We ran optB86b-vdW on CaGeAs2 (I-42d) (remark: doubtful: it includes the strain energy of another functional's geometry) and found that its formation energy is -0.49 eV per atom.

When amorphous SiO2/largely crystalline HfO2 with an oxide layer of Th, at 3.6×10¹⁴ cations/cm² is calculated with DFT (r2SCAN) (remark: a learned potential made the glass; this method failed its lab check), the threshold shift is -0.391 V, the added thickness is 1.609 Å and the energy per cation from its crystalline oxide is 0.662 eV.

We ran r²SCAN+rVV10 on Zr2PSe2 (R-3m) and found that its absorption of a small sphere in water (400 to 700 nm) is 12 μm²/μm³ and its absorption of a small sphere in water (700 to 1350 nm) is 9.3 μm²/μm³.

We ran DFT (r2SCAN) on Sn2PtRuTa2 (I-42d) and found that its vibrational free energy (50 K) is 29 meV/atom, its vibrational free energy (100 K) is 25 meV/atom, its vibrational free energy (200 K) is 6 meV/atom, its vibrational free energy (298 K) is -25 meV/atom, its vibrational free energy (600 K) is -162 meV/atom and its vibrational free energy (1000 K) is -403 meV/atom.

We ran r²SCAN with HSE06 band edges on the V_Si defect in Cu2SiSe3 (Cc) (defect formation energy minimized over growth conditions) (remark: further charges may be stable) and found that its formation energy with Fermi level at valence band top (charge +1) is 3.63 eV and its formation energy with Fermi level at valence band top (charge 0) is 2.81 eV.

When Zn4TlLi3F12 (Im-3) is calculated with DFT (r2SCAN), the energy above hull is 43 meV/atom, the cohesive energy is 3.82 eV/atom, the density is 5.30 g/cm³ and the formation energy with spin-orbit coupling is -2.652 eV/atom.

We ran DFT (r2SCAN) on PtSc3C4 (Immm) and found that its colour CIELAB (L*) is 71, its colour CIELAB (a*) is -4, its colour CIELAB (b*) is 5 and its colour CIELAB (C*) is 6.

When ordered CoGe0.5Si0.5 (R3) is calculated with PBEsol+DMFT, the largest lasting moment of a d shell in the paramagnet is 0.111 μB and the largest instantaneous moment of a d shell is 1.306 μB.

We ran hybrid DFT (HSE06) on BiCe3O4 (P4/mmm) and found that its sizes of the largest moments within atomic spheres (Ce) is 0.82 μB.

When NbAgS3 (Cmcm) is calculated with r²SCAN + spin-orbit coupling (remark: The undoped crystal's own electrons and holes change the coefficient by 10 μV/K or more up to 10¹⁹ per cm³ at 300 K, up to 10²⁰ at 600 K and up to 10²⁰ at 900 K, and the second set's often at heavier doping and lower temperature too. Those values hang on the overlap, and on giving electrons and holes the same relaxation time. r2SCAN can close a real gap. HSE06 gives these bands a gap of 0.29 eV), the undoped Seebeck coefficient (c, 300 K) is 37 μV/K, the undoped Seebeck coefficient (c, 600 K) is 45 μV/K and the undoped Seebeck coefficient (c, 900 K) is 50 μV/K.

We ran r²SCAN+D4 on ordered Cs0.5Rb2.5AuBr2 (C2/m) (biaxial ε∥ = -0.5%, (001) plane) (remark: without LO-TO splitting) and found that its highest zone-center phonon frequency is 94 cm⁻¹.

When Cr2CaF12 (P-1) is calculated with r²SCAN+U+rVV10, the elastic constant (C11) is 26.7 GPa, the elastic constant (C12) is 6.8 GPa, the elastic constant (C13) is 13.0 GPa, the elastic constant (C22) is 37.5 GPa, the elastic constant (C23) is 20.4 GPa and the elastic constant (C33) is 37.1 GPa.